Simulation summary

Task: estimate the HSE06 result for Ge vacancy in Ca4GeN4 (P21/c).
Answer: transition level above valence band (+4/+3) 0.60 eV, transition level below conduction band (+4/+3) 1.85 eV, transition level above valence band (+3/+2) 1.03 eV, transition level below conduction band (+3/+2) 1.42 eV, transition level above valence band (+2/+1) 1.50 eV and transition level below conduction band (+2/+1) 0.96 eV

Q: What does r²SCAN shifted to the HSE06 gap give for Hf2 O6 Pb1 Sr1 (Imm2, #44)?
A: The refractive index at 589 nm (along a) is 2.21, the refractive index at 589 nm (along b) is 2.23 and the refractive index at 589 nm (along c) is 2.23.